Calculated properties

At the DFT-r2SCAN level, Ti3Nb2RhSn3 [No. 193] shows a conventional cell volume (18 atoms) of 329.9 Å³ and a volume per atom of 18.33 Å³. According to PET-OMat-S (machine-learned potential), Ca2Ir2RuAu [No. 12] has a cell volume V (12 atoms) of 224.4 Å³ and a volume per atom of 18.70 Å³. According to vdW-DF2, Mg2Si [Fm-3m] has a unit cell volume of 262.0 Å³ and a number of atoms in the cell of 12. According to DFT-r2SCAN, La2In3Sn [No. 25] has a volume of the conventional unit cell (6 atoms) of 176.5 Å³. According to DFT-r2SCAN, Ga3Al4P7 [No. 119] has a unit cell volume of 572.1 Å³ and a number of atoms in the cell of 28. At the DFT-PBEsol level, Ba2SrAu3Zn6Ga3 [No. 42] shows a unit cell volume of 1267 Å³, a number of atoms in the cell of 60 and a volume per atom of 21.11 Å³. At the DFT-PBE level, diamond cubic silicon shows a conventional cell volume (8 atoms) of 164.2 Å³ and a volume per atom of 20.52 Å³. According to DFT-PBEsol, CsCl-type PdAl (remark: doubtful: the cell isn't fully relaxed) has a volume of the unit cell (2 atoms) of 28.27 Å³. At the r2SCAN+U level, Ni3Mo2O8(TeO3) [C2/m] shows a volume of the conventional unit cell of 825.5 Å³, a number of atoms in the cell of 68 and a volume per atom of 12.14 Å³. According to DFT-r2SCAN, Ta2W4CN5 [No. 8] has a volume of the conventional unit cell of 251.5 Å³ and a number of formula units Z of 2. At the DFT (LDA) level, TaRhPb [No. 216] shows a unit cell volume (12 atoms) of 233.8 Å³ and a volume per atom of 19.48 Å³. At the DFT-PBEsol level, YScF6 [Fm-3m] shows a cell volume (32 atoms) of 583.7 Å³. According to r2SCAN+rVV10, AlB2-type yttrium disilicide has a unit cell volume of 56.85 Å³, a number of formula units Z of 1 and a volume per atom of 18.95 Å³. According to DFT-HSE06, ScInS2 [No. 166] has a volume of the conventional unit cell (hexagonal axes, Z = 3) of 273.0 Å³ and a volume per atom of 22.75 Å³. At the vdW-DF-C09 level, P [P42/mnm] shows a volume of the unit cell (4 atoms) of 68.96 Å³. According to DFT-HSE06, Zn2GeSe4 [No. 121] has a volume of the unit cell (Z = 2) of 349.4 Å³ and a volume per atom of 24.96 Å³. According to rVV10, γ-H4NBr [No. 129] has a unit-cell volume of 133.0 Å³ and a number of atoms in the cell of 12. According to r2SCAN+rVV10, NiAuBe [No. 99] has a volume of the unit cell of 69.90 Å³ and a number of atoms in the cell of 6. According to r2SCAN+rVV10, AgSb6PTe2 [No. 166] has a volume of the unit cell (hexagonal axes) of 809.7 Å³ and a number of formula units Z of 3. At the r2SCAN+rVV10 level, KZnScSe3 [No. 11] shows a volume of the unit cell of 309.8 Å³ and a number of atoms in the cell of 12. At the MACE-MPA-0 (machine-learned potential) level, B1 beryllium telluride shows a unit-cell volume of 149.8 Å³ and a number of formula units Z of 4. According to DFT-r2SCAN, Zr2RuPdP2 [No. 11] has a unit cell volume of 187.1 Å³, a number of atoms in the cell of 12 and a volume per atom of 15.59 Å³. According to MACE-MPA-0+D3(BJ) (machine-learned potential), MgZn2Ga2O6 [No. 8] has a cell volume (22 atoms) of 249.0 Å³ and a volume per atom of 11.32 Å³. According to HSE12, CaZrPd2 [No. 123] has a volume of the conventional unit cell (4 atoms) of 83.19 Å³. At the DFT-r2SCAN level, NiRh2Pt [No. 99] shows a cell volume V (4 atoms) of 53.68 Å³. According to DFT-r2SCAN, LiLaV2O7 [No. 119] has a unit cell volume of 258.0 Å³, a number of formula units Z of 2 and a volume per atom of 11.73 Å³. According to MACE-MPA-0 (machine-learned potential), Au2LiPO4 [I-4] has a volume of the conventional unit cell of 208.1 Å³ and a number of atoms in the cell of 16. At the r2SCAN+U level, CuSiF6 [P-1] shows a volume of the unit cell (8 atoms) of 86.88 Å³ and a volume per atom of 10.86 Å³. At the DFT-r2SCAN level, Sr3In2As4 [No. 12] shows a cell volume (18 atoms) of 546.0 Å³. At the r2SCAN+D4 level, arsenic oxychloride [No. 19] shows a conventional cell volume (Z = 4) of 268.6 Å³ and a volume per atom of 22.38 Å³. According to DFT-PBEsol, Sc8AgGa2 [No. 12] has a conventional cell volume (22 atoms) of 467.6 Å³ and a volume per atom of 21.25 Å³. At the r2SCAN+rVV10 level, skutterudite iridium triantimonide shows a volume of the unit cell of 802.9 Å³ and a number of formula units Z of 8.